With r2SCAN, we obtain for Pt2GaCrO8 (Cmmm) a TC of 69 K, a magnetic ordering temperature in the mean-field approximation of 143 K, a paramagnetic Curie–Weiss temperature of 143 K and a magnon energy bandwidth of 117 meV. Calculations on ordered ZnSe0.25S0.75 (P-43m) with r2SCAN+rVV10 yield a ρ_calc of 4.51 g/cm³, an energy relative to the most stable decomposition products of 8 meV per atom and a cohesive energy of 3.26 eV/atom.